[AMSET without the carriers' screening of phonons (r2SCAN's bands fitted to HSE06's, with spin-orbit coupling)] CdZn3S4 [Pmn21]: μh (AMSET, 600 K) = 6 cm2/V·s, p-type PF_max (AMSET, 600 K) = 10.9 μW/(cm K²), AMSET-predicted Seebeck coefficient α at nh = 10¹⁹ cm⁻³ and T = 600 K = 465 μV/K, figure of merit zT at 600 K and optimal hole doping, using an assumed value of κl = 0.42, μh (AMSET, 600 K, second-best axis) = 6 cm2/V·s, intrinsic hole–polar-phonon scattering rate at 600 K = 235.4 per ps
[HSE06 hybrid DFT] LiTlFeBr4 [I-4]: theoretical bandgap energy = 3.6 eV
[r2SCAN+rVV10] potassium sodium sulfide (KNaS2) [#189]: smallest sulfur–sulfur separation d_min = 2.12 angstrom, closest Na–S contact distance = 2.94 angstrom, closest K–S contact distance = 3.08 angstrom
[r2SCAN meta-GGA] potassium gadolinium copper sulfide (KGd2CuS4) [#63], at a temperature of 600 K: ω at 50% κph accumulation (100 nm grains) = 51 cm-1, ω at 90% κph accumulation (100 nm grains) = 99 cm-1